r²SCAN+rVV10 gives amorphous Sb37Ge14S49 (remark: a learned potential made the glass; its conductivities tend to be high) a 300 K min. thermal conductivity (Cahill-Pohl) of 0.34 W/m·K, a Cahill minimum lattice thermal conductivity κ$_{min}$ at high temperature of 0.34 W/m·K, a longitudinal speed of sound of 2.67 km s⁻¹ and a transverse sound velocity of 1.49 km s⁻¹.

DFT (r2SCAN) predicts that Pb$_{2}$BO$_{3}$Br (P321) (300 K) has a phonon frequency below which 50% of the heat is carried of 36 cm⁻¹.

DFT (r2SCAN) gives Y5Al2Bi (I4/mcm) a worst-axis resistivity scaling figure of merit ρ$_{0}$ × λ of 35.1 ×10⁻¹⁶ Ω m².

r²SCAN+rVV10 shifted to the HSE06 gap gives ordered In$_{0.8}$Ga$_{0.2}$Br (I4/m) a long-wavelength refractive index of 2.48, a high-frequency dielectric constant of 6.14, a n at 589 nm of 2.84, an optical birefringence (λ → ∞) of 0.003, an optical anisotropy Δn (589 nm) of 0.004 and a photon energy at which the direct absorption coefficient reaches 1 μm⁻¹ of 1.89 eV.

HSE12 predicts that Fe$_{2}$Sr$_{2}$OS$_{2}$F$_{2}$ (I4/mmm) (remark: doubtful) has a computed energy gap of 2.54 eV.

HSE06 with spin–orbit coupling gives conduction electrons in low-BaSi$_{2}$O$_{5}$ a (S²σ/τ)_max at room temperature of 2.9 ×10¹⁰ W/(m K² s), a (S²σ/τ)_max at T = 600 K of 8.4 ×10¹⁰ W/(m K² s) and a (S²σ/τ)_max at T = 900 K of 15 ×10¹⁰ W/(m K² s).

DFT (r2SCAN) predicts that ZnZr$_{6}$As$_{2}$ (P-62m) has a Re(ε) at 633 nm of 1.5 and an ε″(633 nm) of 23.

r²SCAN+rVV10 gives Pnnm PtO2(110) on P63cm YInO3(10-10) an ideal work of separation of 2.14 J/m^2, a shortest interfacial contact distance of 2.00 angstrom and a potential step due to the interface dipole of 2.64 eV.